Simulation summary

SevenNet-0 (machine-learned potential) predicts that Rh₄NiPtAl₆ (I4/mmm, tetragonal) has a volume of 14 Å³/atom. DD-RSH-CAM with spin-orbit coupling gives SrCa₂O₃ (P3̄m1, trigonal) a calculated excess of the least direct gap over the band gap by DD-RSH-CAM of 0.31 eV. r2SCAN predicts that the Mg–AlGaSb₂ (001) interface has an interface energy of 0.118 J/m². r2SCAN gives La₃ZnAlS₇ (P6₃, hexagonal) (at 300 K) a cubic forces at classical thermal displacements percent of harmonic of 18, a four phonon percent of heat carrying phonons scattering of 8 and a tunnelling percent of conductivity of 11. r2SCAN gives ZnGaBi (F4̄3m, cubic) a volume of 24 Å³/atom. r2SCAN predicts that Nb₂FeSi₂ (Immm, orthorhombic) has a net moment of 0.4 μB/atom. r2SCAN+rVV10 predicts that a LaGa₂ (0001) (P6/mmm)/KInTe₂ (100) (I4/mcm) stack (remark: this method failed a lab check: work of separation) has a work of separation of 1.76 J/m². PBEsol predicts that Ta₂VFe₃ (R3̄m, rhombohedral) has a longitudinal speed of sound in a polycrystal of 5.444 km/s, a transverse speed of sound in a polycrystal of 2.803 km/s and an elastic Debye temperature of 398.4 K.